First-principles data

When ZnMg₃S₄ (P4̄3m, #215) is calculated with r²SCAN, the unit-cell volume is 200.5 Å³ and the number of formula units Z is 1. When CBiO₃ (R3̄m, #166) is calculated with rVV10, the unit-cell volume (hexagonal axes) is 417.8 Å³ and the number of atoms in the cell is 30. We ran r²SCAN+rVV10 on MgTi3Ir2NiIn2 (Amm2) and found that its unit-cell volume is 290.0 Å³, its number of atoms in the cell is 18 and its volume per atom is 16.11 Å³. We ran PBEsol on GeZr₃SnO₁₀ (R3m, #160) and found that its unit-cell volume (hexagonal axes, 45 atoms) is 474.4 Å³.